Compound & Space group & Case & Functional & Adsorption energy of O by r2SCAN [eV] \\
\hline
Fe$_{2}$Mn$_{3}$Si$_{3}$ & P6$_{3}$/mcm & (0001) surface plane & r2SCAN & -0.802 \\